{"compound": "AuSb", "space_group": "No. 62", "method": "PBEsol", "cell volume V (Z = 4) [Å³]": 174.6}
{"compound": "RbHgICl2", "space_group": "No. 59", "method": "r2SCAN+rVV10", "cell volume V (Z = 2) [Å³]": 318.7}
{"compound": "thortveitite-type scandium pyrogermanate", "space_group": "No. 12", "method": "HSEsol", "cell volume V (Z = 2) [Å³]": 268.0}
{"compound": "NaAg2Fe5S9", "space_group": "No. 4", "method": "r2SCAN", "cell volume V [Å³]": 739.2, "number of formula units Z": 2, "volume per atom [Å³]": 21.74}
{"compound": "YNiAl", "space_group": "No. 189", "method": "MACE-MPA-0 (machine-learned potential)", "cell volume V [Å³]": 165.2, "number of atoms in the cell": 9, "volume per atom [Å³]": 18.35}
{"compound": "LiBiS2", "space_group": "No. 166", "method": "r2SCAN", "cell volume V (hexagonal axes, 12 atoms) [Å³]": 258.4, "volume per atom [Å³]": 21.53}
{"compound": "YInSc2Al2N6", "space_group": "No. 5", "method": "PBE", "cell volume V [Å³]": 272.7, "number of formula units Z": 2, "volume per atom [Å³]": 11.36}
{"compound": "PbGeSSe", "space_group": "No. 6", "method": "LDA", "cell volume V [Å³]": 194.8, "number of formula units Z": 2, "volume per atom [Å³]": 24.35}
{"compound": "Gd4CCl6", "space_group": "No. 55", "method": "r2SCAN+rVV10", "cell volume V [Å³]": 609.2, "number of formula units Z": 2}
{"compound": "SbSe2", "space_group": "P-3m1", "method": "r2SCAN+rVV10", "cell volume V (3 atoms) [Å³]": 79.62}
{"compound": "WC-type osmium monoboride", "method": "r2SCAN", "cell volume V (Z = 1) [Å³]": 20.62, "volume per atom [Å³]": 10.31}
{"compound": "MgRu2Sb", "space_group": "No. 225", "method": "r2SCAN+rVV10", "cell volume V [Å³]": 242.1, "number of atoms in the cell": 16}
{"compound": "Cu3Mg4Fe3Sb2O15", "space_group": "P-62m", "method": "r2SCAN+U", "cell volume V (Z = 1) [Å³]": 313.5, "volume per atom [Å³]": 11.61}
{"compound": "La2BrCl2", "space_group": "No. 12", "method": "HSEsol", "cell volume V [Å³]": 629.4, "number of atoms in the cell": 20}
{"compound": "Ag3(AsF6)Br2", "space_group": "No. 12", "method": "r2SCAN", "cell volume V (24 atoms) [Å³]": 434.2, "volume per atom [Å³]": 18.09}
{"compound": "In2AlSb3", "space_group": "No. 156", "method": "PET-MAD-S 1.6 (machine-learned potential)", "cell volume V (12 atoms) [Å³]": 397.1}
{"compound": "LaZn3Al", "space_group": "No. 107", "method": "r2SCAN", "cell volume V (10 atoms) [Å³]": 197.3}
{"compound": "hexagonal dicobalt germanide", "method": "r2SCAN", "cell volume V (Z = 2) [Å³]": 66.96}
{"compound": "LiMgNiH6", "space_group": "F-43m", "method": "r2SCAN", "cell volume V [Å³]": 251.3, "number of atoms in the cell": 36}
{"compound": "RbNdZnO3", "space_group": "C2/m", "method": "r2SCAN", "cell volume V [Å³]": 433.0, "number of atoms in the cell": 24, "volume per atom [Å³]": 18.04}
{"compound": "MgPd5Au6", "space_group": "Cmmm", "method": "r2SCAN", "cell volume V [Å³]": 390.0, "number of formula units Z": 2, "volume per atom [Å³]": 16.25}
{"compound": "GeBiSe3", "space_group": "No. 162", "method": "MACE-MPA-0+D3(BJ) (machine-learned potential)", "cell volume V (Z = 2) [Å³]": 270.6}
{"compound": "Sc3TiMnP5", "space_group": "P63/mmc", "method": "r2SCAN+rVV10", "cell volume V [Å³]": 684.8, "number of atoms in the cell": 40}
{"compound": "NbFe4Ir", "space_group": "No. 216", "method": "r2SCAN", "cell volume V [Å³]": 312.2, "number of atoms in the cell": 24, "volume per atom [Å³]": 13.01}
{"compound": "Ta3CN2", "space_group": "No. 12", "method": "PBEsol", "cell volume V (Z = 4) [Å³]": 256.8}
{"compound": "NaCu3Se2", "space_group": "No. 164", "method": "PET-OMAD-S (machine-learned potential)", "cell volume V (6 atoms) [Å³]": 130.9}
{"compound": "RuCu2Al6", "space_group": "No. 69", "method": "PET-MAD-S 1.6 (machine-learned potential)", "cell volume V [Å³]": 583.7, "number of atoms in the cell": 36}
{"compound": "KCa2Si3O8(OH)", "space_group": "P-1", "method": "r2SCAN", "cell volume V [Å³]": 400.0, "number of atoms in the cell": 32, "volume per atom [Å³]": 12.50}
{"compound": "TiZr2O6", "space_group": "No. 139", "method": "PBE", "cell volume V [Å³]": 191.2, "number of formula units Z": 2}
{"compound": "GaAl2As3", "space_group": "P3m1", "method": "PET-MAD-S 1.6 (machine-learned potential)", "cell volume V [Å³]": 137.3, "number of formula units Z": 1}
{"compound": "Sn3Nb5O15", "space_group": "No. 8", "method": "r2SCAN", "cell volume V (Z = 4) [Å³]": 1301, "volume per atom [Å³]": 14.14}
{"compound": "MgIn2HfO6", "space_group": "No. 187", "method": "PBE", "cell volume V (Z = 1) [Å³]": 131.2, "volume per atom [Å³]": 13.12}